Task: estimate the DFT-r2SCAN result for tetragonal Li2BaBe4O6 (space group #130).
Answer: ⟨q_Bader⟩(Li) 0.89 e, ⟨q_Bader⟩(Ba) 1.56 e, ⟨q_Bader⟩(Be) 1.76 e and ⟨q_Bader⟩(O) -1.73 e

Task: estimate the r²SCAN+rVV10 result for trigonal CsNaPtBr6 (space group #149).
Answer: ⟨q_Bader⟩(Cs) 0.88 e, ⟨q_Bader⟩(Na) 0.86 e, ⟨q_Bader⟩(Pt) 0.71 e and ⟨q_Bader⟩(Br) -0.41 e

Task: estimate the r²SCAN+U result for monoclinic Be2MnCl6 (space group #15).
Answer: ⟨q_Bader⟩(Be) 1.73 e, ⟨q_Bader⟩(Mn) 1.44 e and ⟨q_Bader⟩(Cl) -0.82 e

Task: estimate the DFT-r2SCAN result for tetragonal TaVRu (space group #129).
Answer: ⟨q_Bader⟩(Ta) 0.65 e, ⟨q_Bader⟩(V) 0.61 e and ⟨q_Bader⟩(Ru) -1.26 e

Q: What does r²SCAN+rVV10 give for C12H11ClO (space group Cc)?
A: The ⟨q_Bader⟩(C) is 0.07 e, the ⟨q_Bader⟩(H) is 0.05 e, the ⟨q_Bader⟩(O) is -1.20 e and the ⟨q_Bader⟩(Cl) is -0.26 e.

Task: estimate the DFT-r2SCAN result for Ti4AgIn (space group Cmmm).
Answer: ⟨q_Bader⟩(Ag) -1.07 e and ⟨q_Bader⟩(In) -0.56 e

Task: estimate the DFT-r2SCAN result for tetragonal Y4AuAl3 (space group #123).
Answer: ⟨q_Bader⟩(Y) 1.46 e, ⟨q_Bader⟩(Au) -1.82 e and ⟨q_Bader⟩(Al) -1.34 e

Q: What does r²SCAN+U give for trigonal KScPuBr6 (space group #163)?
A: The ⟨q_Bader⟩(K) is 0.87 e, the ⟨q_Bader⟩(Sc) is 1.86 e, the ⟨q_Bader⟩(Pu) is 1.64 e and the ⟨q_Bader⟩(Br) is -0.73 e.

Task: estimate the DFT-r2SCAN result for triclinic Sr2InReN4 (space group #2).
Answer: ⟨q_Bader⟩(Sr) 1.54 e, ⟨q_Bader⟩(In) 0.59 e, ⟨q_Bader⟩(Re) 2.21 e and ⟨q_Bader⟩(N) -1.47 e

Q: What does DFT-r2SCAN give for tetragonal MgZrAl2 (space group #123)?
A: The ⟨q_Bader⟩(Mg) is 1.50 e, the ⟨q_Bader⟩(Zr) is 0.62 e and the ⟨q_Bader⟩(Al) is -1.06 e.

Q: What does DFT-r2SCAN give for orthorhombic Y5In2Ga2 (space group #64)?
A: The ⟨q_Bader⟩(Y) is 1.50 e, the ⟨q_Bader⟩(In) is -1.75 e and the ⟨q_Bader⟩(Ga) is -2.00 e.

Q: What does DFT-r2SCAN give for tetragonal Ca2IrGe2 (space group #127)?
A: The ⟨q_Bader⟩(Ca) is 1.34 e, the ⟨q_Bader⟩(Ir) is -1.21 e and the ⟨q_Bader⟩(Ge) is -0.74 e.

Q: What does DFT-r2SCAN give for tetragonal Mg4AuSn3 (space group #123)?
A: The ⟨q_Bader⟩(Mg) is 1.51 e, the ⟨q_Bader⟩(Au) is -2.03 e and the ⟨q_Bader⟩(Sn) is -1.34 e.

Q: What does r²SCAN+rVV10 give for rhombohedral RbNa2ScI6 (space group #146)?
A: The ⟨q_Bader⟩(Rb) is 0.83 e, the ⟨q_Bader⟩(Na) is 0.87 e, the ⟨q_Bader⟩(Sc) is 1.83 e and the ⟨q_Bader⟩(I) is -0.73 e.

Task: estimate the DFT-r2SCAN result for tetragonal CaScP (space group #139).
Answer: ⟨q_Bader⟩(Ca) 1.35 e, ⟨q_Bader⟩(Sc) 0.83 e and ⟨q_Bader⟩(P) -2.18 e

Task: estimate the DFT-r2SCAN result for HfCuIn (space group P63mc).
Answer: ⟨q_Bader⟩(Hf) 1.43 e, ⟨q_Bader⟩(Cu) -0.83 e and ⟨q_Bader⟩(In) -0.60 e

Task: estimate the DFT-r2SCAN result for monoclinic Cs3ThF7 (space group #8).
Answer: ⟨q_Bader⟩(Cs) 0.92 e, ⟨q_Bader⟩(Th) 2.99 e and ⟨q_Bader⟩(F) -0.82 e

Task: estimate the DFT-r2SCAN result for orthorhombic Zr4C2Sb (space group #63).
Answer: ⟨q_Bader⟩(Zr) 1.51 e, ⟨q_Bader⟩(C) -2.19 e and ⟨q_Bader⟩(Sb) -1.64 e

Task: estimate the DFT-r2SCAN result for monoclinic Nd2Re3B6 (space group #15).
Answer: ⟨q_Bader⟩(Nd) 1.52 e, ⟨q_Bader⟩(Re) 0.17 e and ⟨q_Bader⟩(B) -0.59 e

Task: estimate the r²SCAN+U result for orthorhombic LaMnGaO5 (space group #55).
Answer: ⟨q_Bader⟩(La) 2.20 e, ⟨q_Bader⟩(Mn) 2.01 e, ⟨q_Bader⟩(Ga) 1.97 e and ⟨q_Bader⟩(O) -1.24 e

Q: What does r²SCAN+rVV10 give for monoclinic Rb2Ba3Cu2Sb2S10 (space group #12)?
A: The ⟨q_Bader⟩(Rb) is 0.83 e, the ⟨q_Bader⟩(Ba) is 1.50 e, the ⟨q_Bader⟩(Cu) is 0.46 e, the ⟨q_Bader⟩(Sb) is 1.09 e and the ⟨q_Bader⟩(S) is -0.93 e.

Q: What does DFT-r2SCAN give for rhombohedral KH3F4 (space group #167)?
A: The ⟨q_Bader⟩(K) is 0.92 e, the ⟨q_Bader⟩(H) is 0.75 e and the ⟨q_Bader⟩(F) is -0.79 e.

Task: estimate the DFT-r2SCAN result for orthorhombic InBF4 (space group #62).
Answer: ⟨q_Bader⟩(In) 0.99 e, ⟨q_Bader⟩(B) 2.52 e and ⟨q_Bader⟩(F) -0.88 e

Q: What does r²SCAN+rVV10 give for monoclinic Ra3NCl3 (space group #12)?
A: The ⟨q_Bader⟩(Ra) is 1.49 e, the ⟨q_Bader⟩(N) is -1.89 e and the ⟨q_Bader⟩(Cl) is -0.86 e.

Q: What does DFT-r2SCAN give for tetragonal Ti2CrIr (space group #123)?
A: The ⟨q_Bader⟩(Ti) is 1.27 e, the ⟨q_Bader⟩(Cr) is -0.78 e and the ⟨q_Bader⟩(Ir) is -1.75 e.

Task: estimate the DFT-r2SCAN result for tetragonal Ho5Os4Ge10 (space group #127).
Answer: ⟨q_Bader⟩(Ho) 1.62 e, ⟨q_Bader⟩(Os) -1.14 e and ⟨q_Bader⟩(Ge) -0.36 e

Q: What does DFT-r2SCAN give for K2Al(IO3)6 (space group R-3)?
A: The ⟨q_Bader⟩(K) is 0.90 e, the ⟨q_Bader⟩(Al) is 2.61 e, the ⟨q_Bader⟩(I) is 2.74 e and the ⟨q_Bader⟩(O) is -1.16 e.

Task: estimate the DFT-r2SCAN result for tetragonal CaMgAu6 (space group #123).
Answer: ⟨q_Bader⟩(Ca) 1.42 e, ⟨q_Bader⟩(Mg) 1.65 e and ⟨q_Bader⟩(Au) -0.51 e

Q: What does DFT-r2SCAN give for monoclinic Sc2Cr2Ge2C (space group #12)?
A: The ⟨q_Bader⟩(Sc) is 1.63 e, the ⟨q_Bader⟩(Cr) is 0.54 e, the ⟨q_Bader⟩(Ge) is -1.25 e and the ⟨q_Bader⟩(C) is -1.84 e.

Q: What does DFT-r2SCAN give for orthorhombic TiV5Fe6 (space group #65)?
A: The ⟨q_Bader⟩(Ti) is 1.23 e, the ⟨q_Bader⟩(V) is 0.79 e and the ⟨q_Bader⟩(Fe) is -0.86 e.

Task: estimate the DFT-r2SCAN result for hexagonal Tb5Zr3Ni16As12 (space group #189).
Answer: ⟨q_Bader⟩(Tb) 1.63 e, ⟨q_Bader⟩(Zr) 1.64 e, ⟨q_Bader⟩(Ni) -0.17 e and ⟨q_Bader⟩(As) -0.86 e

Task: estimate the DFT-r2SCAN result for monoclinic Ti8PtSn2 (space group #12).
Answer: ⟨q_Bader⟩(Ti) 0.66 e, ⟨q_Bader⟩(Pt) -2.29 e and ⟨q_Bader⟩(Sn) -1.48 e